Simulation summary

formula, space group, theory, linear spin-splitting coefficient of the conduction band [eV Å]
cubic K3HTe, "Pm-3m, cubic", r2SCAN + SOC, 0.00